Simulation summary

At the r2SCAN level, LaRu2P2 (space group I4/mmm) shows a superconducting Tc (mu* = 0.10) of 4.5 K and a superconducting Tc (mu* = 0.16) of 2.2 K.